Computed values

ordered Sn0.2Si0.4Ge0.4 in Cm, No. 8 / GFN1-xTB (tight binding) / unit cell volume: 492.8 Å³ / number of atoms in the cell: 20
Cs2AgScCl6 in Fm-3m, No. 225 / r²SCAN+rVV10 / unit cell volume (Z = 4): 1117 Å³
Pb2SSe in I41/amd / WC / unit cell volume: 432.1 Å³ / number of atoms in the cell: 16 / volume per atom: 27.00 Å³
FeOsCl8 in Cmcm, No. 63 / r²SCAN+U+rVV10 / unit cell volume: 1027 Å³ / number of atoms in the cell: 40
Zr12Ti3MnRu8O4 in R-3m, No. 166 / DFT (r2SCAN) / unit-cell volume (hexagonal axes): 1336 Å³ / number of formula units Z: 3
C18H10O2 in P2_1/c, No. 14 / rVV10 / unit-cell volume: 583.5 Å³ / number of formula units Z: 2
Al2S3 in Imm2, No. 44 / DFT (LDA) / unit cell volume: 205.1 Å³ / number of atoms in the cell: 10 / volume per atom: 20.51 Å³
Ba7MgNb16O48 in Fmm2 / r²SCANh / unit cell volume (Z = 4): 3992 Å³